Simulation summary

Within HSEsol, Cs2OsBr6 in Fm-3m is found to have a net moment per formula unit of 2.00 μB.